First-principles data

intermetallic Sc₂MgIn₉ (space group No. 123) was studied in DFT (r2SCAN), where its bare plasma frequency ωpl equals 5.74 eV, its square root of the mean-square Fermi velocity equals 7.85 ×10⁵ m/s, its resistivity–mean free path product (ρλ) equals 12.5 ×10⁻¹⁶ Ω m², its smallest intraband plasma frequency equals 5.64 eV, its largest principal plasma frequency equals 5.79 eV and its resistivity–mean free path product along the best axis equals 12.4 ×10⁻¹⁶ Ω m².
titanium molybdenum nitride (Ti₂MoN₃) (space group No. 164) was studied in DFT (r2SCAN), where its density equals 6.70 g/cm³, its formation energy ΔEcp relative to the most competing phases equals 107 meV atom⁻¹, its cohesive energy of the solid equals 6.26 eV per atom and its density of states at the Fermi energy equals 0.49 per eV per atom.
intermetallic PdAuIn₄ (space group No. 123) was studied in DFT (PBEsol), where its bulk modulus K equals 82 GPa.
Substitutional nitrogen on the selenium site in SbAsTeSe₂ (space group No. 160) (Wyckoff site 3a, (x, y, z) = (0, 0, 0.39), atomic chemical potentials minimizing the defect formation energy) was studied in r2SCAN+rVV10 with HSE06 band edges, where its formation energy at the VBM for charge state 0 equals 2.85 eV and its formation energy at the VBM for charge state -1 equals 2.85 eV.